Computed values

* tetragonal FeCoNi2 (space group P4/mmm, #123): r²SCAN+SOC magnetic moment 5.91 μB per formula unit
* triclinic MnAl2SeS3 (space group P1, #1): r²SCAN magnetic moment 0.00 μB per formula unit
* cubic Si3PH6 (space group I213, #199): r²SCAN magnetic moment 0.00 μB per formula unit
* orthorhombic CaCoPt2Si2 (space group Cmmm, #65): r²SCAN magnetic moment 0.00 μB per formula unit
* tetragonal SrCd4 (space group I4/mmm, #139): r²SCAN magnetic moment 0.00 μB per formula unit
* monoclinic Cs2Hf3Ge3TeO16 (space group Cm, #8): r²SCANh magnetic moment 0.00 μB per formula unit
* K2CoPtF6 (space group P4/mmm): WC (remark: doubtful: a missing or small moment may come from starting with too little spin, or none; another spin order may be lower) magnetic moment 2.45 μB per formula unit
* tetragonal CoCuGa (space group P4mm, #99): r²SCAN magnetic moment 0.56 μB per formula unit
* orthorhombic Y11Al20WO48 (space group F222, #22): r²SCAN magnetic moment 3.00 μB per formula unit
* orthorhombic FeNiSn (space group Cmcm, #63): r²SCAN magnetic moment 0.00 μB per formula unit
* tetragonal CeRh2Ge2 (space group I4/mmm, #139): LDA (remark: doubtful; other calculations of this phase find no net moment) magnetic moment 0.56 μB per formula unit
* tetragonal RhPd2 (space group I4/mmm, #139): PBEsol magnetic moment 0.92 μB per formula unit
* tetragonal LiFeF4 (space group I41md, #109): PBE0 magnetic moment 0.00 μB per formula unit
* monoclinic Sr2LaGaS5 (space group P21/c, #14): r²SCAN magnetic moment 0.00 μB per formula unit
* hexagonal WVS2Te2 (space group P-6m2, #187): LDA magnetic moment 0.46 μB per formula unit
* tetragonal Mn2Mo (space group I4/mmm, #139): r²SCAN+SOC (remark: doubtful; another spin order may be lower) magnetic moment 5.01 μB per formula unit
* rhombohedral LuY2Fe9 (space group R-3m, #166): PBEsol (remark: another spin order may be lower) magnetic moment 14.47 μB per formula unit
* monoclinic Sr2AgReO6 (space group P21/c, #14): r²SCAN magnetic moment 0.00 μB per formula unit
* tetragonal HfTa3C2N2 (space group P4/mmm, #123): PBEsol magnetic moment 0.00 μB per formula unit
* monoclinic CoMnP2O7 (space group C2, #5): r²SCAN magnetic moment 0.00 μB per formula unit
* monoclinic Ce5Ta2O12 (space group C2/m, #12): r²SCAN+U magnetic moment 0.00 μB per formula unit
* rhombohedral NaTaTeS (space group R3m, #160): r²SCAN magnetic moment 0.00 μB per formula unit
* tetragonal V3O7 (space group I4/mmm, #139): r²SCAN (remark: the magnetic order is undecided) magnetic moment 0.99 μB per formula unit
* K2NiF4-type Sr2VO4: optB86b-vdW (remark: other calculations of this phase find no net moment) magnetic moment 0.82 μB per formula unit
* TaNbO5 (space group C2): r²SCAN magnetic moment 0.00 μB per formula unit
* orthorhombic YNiGe2 (space group Cmcm, #63): r²SCAN+rVV10 magnetic moment 0.00 μB per formula unit
* orthorhombic U2O(PO4)2 (space group Cmce, #64): r²SCAN+U magnetic moment 0.00 μB per formula unit
* Ni3Fe3Cu2 (space group Cmmm): HSE06 (remark: another spin order may be lower) magnetic moment 12.02 μB per formula unit
* monoclinic In2O3 (space group C2/m, #12): r²SCAN magnetic moment 0.00 μB per formula unit
* tetragonal MnFe4Co2Pd (space group I4/mmm, #139): HSE06 (remark: another spin order may be lower) magnetic moment 19.80 μB per formula unit
* orthorhombic CrRu3O8 (space group Cmmm, #65): r²SCAN magnetic moment 0.39 μB per formula unit
* cubic Zn8TeSe7 (space group F-43m, #216): r²SCAN magnetic moment 0.00 μB per formula unit